Computed values

Al2CuMn (102) surface (P4/mmm); r2SCAN; adsorption energy of F by r2SCAN -1.45 eV